Calculated properties

PBEsol run on BaPdP (P63/mmc), at the lattice parameters of BaCuP finished: phonon-induced electrical resistivity parallel to the basal plane at room temperature = 23.70 μΩ·cm, electron-phonon coupling constant λ = 0.545, conduction-electron mean free path at room temperature = 4.658 nm